Task: estimate the DFT (r2SCAN) result for La3O3Se (C2/m).
Answer: conventional cell volume 598.9 Å³ and number of formula units Z 4

Task: estimate the CHGNet 0.3.0 (machine-learned potential) result for BaVAs2O8 (C2/m).
Answer: volume of the conventional unit cell (24 atoms) 364.0 Å³ and volume per atom 15.17 Å³

Q: What does rev-vdW-DF2 give for MnBi2Se4 (R-3m)?
A: The cell volume (hexagonal axes, 21 atoms) is 551.5 Å³.

Task: estimate the PET-MAD-S 1.6 (machine-learned potential) result for Pb2GaNbO6 (P4/mmm).
Answer: unit-cell volume 126.2 Å³ and number of formula units Z 1

Task: estimate the DFT (PBEsol) result for Mo2N (molybdenum nitride) (P-31m).
Answer: conventional cell volume (Z = 3) 107.7 Å³

Q: What does DFT (r2SCAN) give for Sr2PbF8 (strontium lead fluoride) (Cm)?
A: The volume of the conventional unit cell (22 atoms) is 300.1 Å³ and the volume per atom is 13.64 Å³.

Q: What does B3LYP give for LaAuSb2 (lanthanum gold antimonide) (P4/nmm)?
A: The conventional cell volume is 222.5 Å³ and the number of formula units Z is 2.

Task: estimate the hybrid DFT (HSE06) result for TiNb3C3 (R3m).
Answer: cell volume (hexagonal axes, Z = 3) 253.6 Å³

Task: estimate the PBE+D3(BJ) result for Ag2S (silver sulfide) (Fm-3m).
Answer: cell volume (12 atoms) 230.1 Å³ and volume per atom 19.17 Å³

Task: estimate the DFT (r2SCAN) result for the Nb-Co-Ni-Ru compound NbCoNiRu (Pmmm).
Answer: volume of the unit cell 52.04 Å³ and number of formula units Z 1

Q: What does vdW-DF-cx give for rocksalt SrS (Fm-3m)?
A: The conventional cell volume is 214.4 Å³ and the number of formula units Z is 4.

Task: estimate the LDA+SOC result for the Ta-Mo compound Ta3Mo5 (P4/mmm).
Answer: volume of the conventional unit cell (Z = 1) 126.0 Å³ and volume per atom 15.74 Å³

Task: estimate the r²SCAN+D4 result for Bi4Te3Se3 (R3m).
Answer: unit cell volume (hexagonal axes) 968.7 Å³, number of formula units Z 3 and volume per atom 32.29 Å³

Q: What does DFT (r2SCAN) give for Rb2HfF6 (rubidium hafnium fluoride) (P-3m1)?
A: The volume of the conventional unit cell (Z = 1) is 154.1 Å³ and the volume per atom is 17.12 Å³.

Q: What does DFT (r2SCAN) give for NaICl6 (R-3)?
A: The unit cell volume (hexagonal axes, Z = 3) is 672.6 Å³.

Task: estimate the DFT (r2SCAN) result for LaAu2O4 (lanthanum gold oxide) (C2/c).
Answer: unit cell volume (Z = 4) 394.8 Å³ and volume per atom 14.10 Å³

Task: estimate the HSE12s result for Ti2SnN (titanium tin nitride) (P6_3/mmc).
Answer: unit cell volume 113.8 Å³, number of atoms in the cell 8 and volume per atom 14.22 Å³

Task: estimate the r²SCAN+rVV10 result for LiVCl2F4 (I4/mmm).
Answer: conventional cell volume 270.1 Å³ and number of formula units Z 2

Q: What does DFT (PBE) give for ε-Mn4N (remark: doubtful)?
A: The unit cell volume is 52.44 Å³ and the number of formula units Z is 1.

Task: estimate the HSEsol result for PbSn2Te3 (lead tin telluride) (P-3m1).
Answer: cell volume 190.4 Å³ and number of formula units Z 1

Task: estimate the DFT (r2SCAN) result for the Sc-Pd-Ni-Ga compound ScPdNiGa (F-43m).
Answer: volume of the unit cell (16 atoms) 235.9 Å³

Q: What does SevenNet-0 (machine-learned potential) give for CaAgP (calcium silver phosphide) (P-62m)?
A: The cell volume V is 182.5 Å³ and the number of atoms in the cell is 9.

Q: What does DFT (r2SCAN) give for Sr2SeS (R-3m)?
A: The unit-cell volume (hexagonal axes) is 350.3 Å³ and the number of formula units Z is 3.

Task: estimate the MACE-MPA-0 (machine-learned potential) result for the Co-Au-Al-Bi compound CoAu5Al2Bi2 (P3m1).
Answer: unit cell volume (Z = 1) 216.8 Å³